Computed values

At the r2SCAN level, the (010) surface of MnPd3Pt2 (Cmmm) (ending in PdPt over MnPd) shows a moment within spheres of topmost atoms (Mn) of 4.11 μB.